Simulation summary

| Compound | Space group | Functional | Result |
|---|---|---|---|
| ZrSnTe | P4/nmm | GGA-PBE | unit-cell volume 147.2 Å³; number of formula units Z 2; volume per atom 24.54 Å³ |
| Cs2Mg3SnAs4 | Cm | r²SCAN+rVV10 | unit cell volume 595.0 Å³; number of formula units Z 2 |
| HfZrTi2Se8 | C222 | GFN1-xTB (tight binding) | volume of the unit cell 576.9 Å³; number of formula units Z 2 |
| Bi8Te3 | R-3m | r²SCAN+rVV10 | cell volume V (hexagonal axes, Z = 3) 1162 Å³ |